formula & symmetry & theory & remark & result \\
\hline
Mg$_{2}$Zn$_{3}$O$_{5}$ & Imm2, no. 44 & MACE-MPA-0 (machine-learned potential) & - & volume of the unit cell 246.6 Å³; number of formula units Z 2 \\
Hg$_{8}$Cd$_{3}$TaTe$_{8}$S$_{4}$ & Cm, no. 8 & r2SCAN+rVV10 & - & volume of the unit cell 1513 Å³; number of formula units Z 2 \\
WMoO$_{6}$ & P2$_{1}$, no. 4 & PBE & - & volume of the unit cell 226.5 Å³; number of formula units Z 2; volume per atom 14.16 Å³ \\
K2CuAuF6 & I4/mmm & r2SCAN & - & volume of the unit cell (Z = 2) 306.0 Å³ \\
Pd$_{3}$MgO$_{6}$ & Cmmm, no. 65 & PBEsol & - & volume of the unit cell (20 atoms) 217.2 Å³; volume per atom 10.86 Å³ \\
K$_{2}$Li$_{2}$ThO$_{4}$ & C2/m, no. 12 & PBEsol & - & volume of the unit cell 285.5 Å³; number of formula units Z 2; volume per atom 15.86 Å³ \\
TiMnPdCd & Pmmm, no. 47 & PBEsol & doubtful & volume of the unit cell (4 atoms) 60.56 Å³ \\
GeSi7 & P3m1 & MACE-MPA-0 (machine-learned potential) & - & volume of the unit cell 167.0 Å³; number of formula units Z 1; volume per atom 20.88 Å³ \\
Be$_{15}$V$_{6}$Mn$_{8}$ & Fm$\bar{3}$m, no. 225 & PBE & - & volume of the unit cell (Z = 4) 1155 Å³ \\
Cs$_{2}$LiAgBrCl$_{3}$ & Pmm2, no. 25 & MACE-MPA-0 (machine-learned potential) & - & volume of the unit cell (Z = 1) 265.3 Å³ \\
Na$_{4}$Sn$_{3}$O$_{8}$ & P4$_{1}$32, no. 213 & r2SCAN & - & volume of the unit cell (60 atoms) 779.4 Å³; volume per atom 12.99 Å³ \\
Y2ScZn6Al6 & Fmmm & HSE06 & - & volume of the unit cell 1088 Å³; number of atoms in the cell 60 \\